{"compound": "magnesium tungsten oxide (Mg2WO5)", "space_group": "Cmcm", "system": "n-type conduction", "method": "r2SCAN with spin–orbit coupling", "900 K Seebeck coefficient when doped to 1e+18 carriers per cubic centimeter [μV/K]": -717, "900 K Seebeck coefficient when doped to 1e+19 carriers per cubic centimeter [μV/K]": -519, "900 K Seebeck coefficient when doped to 1e+20 carriers per cubic centimeter [μV/K]": -324, "900 K Seebeck coefficient when doped to 1e+21 carriers per cubic centimeter [μV/K]": -152}
{"compound": "Cu2S", "space_group": "P43212", "system": "electrons", "method": "HSE06 with spin–orbit coupling", "900 K Seebeck coefficient when doped to 1e+18 carriers per cubic centimeter [μV/K]": -533, "900 K Seebeck coefficient when doped to 1e+19 carriers per cubic centimeter [μV/K]": -340, "900 K Seebeck coefficient when doped to 1e+20 carriers per cubic centimeter [μV/K]": -184, "900 K Seebeck coefficient when doped to 1e+21 carriers per cubic centimeter [μV/K]": -104}
{"compound": "scheelite-type ThGeO4", "system": "positive charge carriers (holes)", "method": "r2SCAN with spin–orbit coupling", "900 K Seebeck coefficient when doped to 1e+18 carriers per cubic centimeter [μV/K]": 877, "900 K Seebeck coefficient when doped to 1e+19 carriers per cubic centimeter [μV/K]": 679, "900 K Seebeck coefficient when doped to 1e+20 carriers per cubic centimeter [μV/K]": 481, "900 K Seebeck coefficient when doped to 1e+21 carriers per cubic centimeter [μV/K]": 283}
{"compound": "Bi6GeSe10", "space_group": "R-3m", "system": "holes", "method": "r2SCAN with spin–orbit coupling", "remark": "The undoped crystal's own electrons and holes change the coefficient by 10 μV/K or more up to 10¹⁸ per cm³ at 300 K, up to 10¹⁹ at 600 K and up to 10²⁰ at 900 K, and the second set's often at heavier doping and lower temperature too. Those values, of which some even have their sign reversed, hang on the gap, and on giving electrons and holes the same relaxation time. r2SCAN usually makes a gap too narrow. HSE06 gives these bands a gap of 0.18 eV", "900 K Seebeck coefficient when doped to 1e+20 carriers per cubic centimeter [μV/K]": 204, "900 K Seebeck coefficient when doped to 1e+21 carriers per cubic centimeter [μV/K]": 124}
{"compound": "cesium silver chloride (CsAgCl3)", "space_group": "I4/mmm", "system": "positive charge carriers (holes)", "method": "HSE06 with spin–orbit coupling", "900 K Seebeck coefficient when doped to 1e+18 carriers per cubic centimeter [μV/K]": -11, "900 K Seebeck coefficient when doped to 1e+19 carriers per cubic centimeter [μV/K]": -11, "900 K Seebeck coefficient when doped to 1e+20 carriers per cubic centimeter [μV/K]": -10, "900 K Seebeck coefficient when doped to 1e+21 carriers per cubic centimeter [μV/K]": 13}
{"compound": "BiBa5SbO2", "space_group": "P4/mmm", "system": "n-type conduction", "method": "HSE06 with spin–orbit coupling", "900 K Seebeck coefficient when doped to 1e+18 carriers per cubic centimeter [μV/K]": -225, "900 K Seebeck coefficient when doped to 1e+19 carriers per cubic centimeter [μV/K]": -285, "900 K Seebeck coefficient when doped to 1e+20 carriers per cubic centimeter [μV/K]": -128}
{"compound": "vacancy-ordered double perovskite PtCs2Br6", "space_group": "Fm-3m", "system": "positive charge carriers (holes)", "method": "r2SCAN with spin–orbit coupling", "remark": "The undoped crystal's own electrons and holes change the coefficient by 10 μV/K or more up to 10¹⁸ per cm³ at 900 K, and the second set's often at heavier doping and lower temperature too. Those values hang on the gap, and on giving electrons and holes the same relaxation time. r2SCAN usually makes a gap too narrow. HSE06 gives these bands a gap of 2.20 eV", "900 K Seebeck coefficient when doped to 1e+18 carriers per cubic centimeter [μV/K]": 793, "900 K Seebeck coefficient when doped to 1e+19 carriers per cubic centimeter [μV/K]": 646, "900 K Seebeck coefficient when doped to 1e+20 carriers per cubic centimeter [μV/K]": 449, "900 K Seebeck coefficient when doped to 1e+21 carriers per cubic centimeter [μV/K]": 252}
{"compound": "γ′-GaSe", "space_group": "R-3m", "system": "holes", "method": "HSE06 with spin–orbit coupling", "900 K Seebeck coefficient when doped to 1e+18 carriers per cubic centimeter [μV/K]": 571, "900 K Seebeck coefficient when doped to 1e+19 carriers per cubic centimeter [μV/K]": 374, "900 K Seebeck coefficient when doped to 1e+21 carriers per cubic centimeter [μV/K]": 56}
{"compound": "CuLaOTe", "space_group": "P4/nmm", "system": "n-type conduction", "method": "r2SCAN with spin–orbit coupling", "900 K Seebeck coefficient when doped to 1e+18 carriers per cubic centimeter [μV/K]": -602, "900 K Seebeck coefficient when doped to 1e+19 carriers per cubic centimeter [μV/K]": -406, "900 K Seebeck coefficient when doped to 1e+20 carriers per cubic centimeter [μV/K]": -227, "900 K Seebeck coefficient when doped to 1e+21 carriers per cubic centimeter [μV/K]": -133}
{"compound": "Mg3SeS2", "space_group": "Immm", "system": "n-type conduction", "method": "HSE06 with spin–orbit coupling", "900 K Seebeck coefficient when doped to 1e+18 carriers per cubic centimeter [μV/K]": -590, "900 K Seebeck coefficient when doped to 1e+19 carriers per cubic centimeter [μV/K]": -392, "900 K Seebeck coefficient when doped to 1e+20 carriers per cubic centimeter [μV/K]": -204, "900 K Seebeck coefficient when doped to 1e+21 carriers per cubic centimeter [μV/K]": -65}
{"compound": "ZnSb2F12", "space_group": "P-1", "system": "n-type conduction", "method": "HSE06 with spin–orbit coupling", "900 K Seebeck coefficient when doped to 1e+18 carriers per cubic centimeter [μV/K]": -585, "900 K Seebeck coefficient when doped to 1e+19 carriers per cubic centimeter [μV/K]": -388, "900 K Seebeck coefficient when doped to 1e+20 carriers per cubic centimeter [μV/K]": -199, "900 K Seebeck coefficient when doped to 1e+21 carriers per cubic centimeter [μV/K]": -57}
{"compound": "ScCuCaTe2Se", "space_group": "Cmcm", "system": "n-type conduction", "method": "r2SCAN with spin–orbit coupling", "remark": "The undoped crystal's own electrons and holes change the coefficient by 10 μV/K or more up to 10¹⁸ per cm³ at 600 K and up to 10¹⁹ at 900 K, and the second set's often at heavier doping and lower temperature too. Those values, of which some even have their sign reversed, hang on the gap, and on giving electrons and holes the same relaxation time. r2SCAN usually makes a gap too narrow. HSE06 gives these bands a gap of 0.84 eV", "900 K Seebeck coefficient when doped to 1e+19 carriers per cubic centimeter [μV/K]": -243, "900 K Seebeck coefficient when doped to 1e+20 carriers per cubic centimeter [μV/K]": -229, "900 K Seebeck coefficient when doped to 1e+21 carriers per cubic centimeter [μV/K]": -89}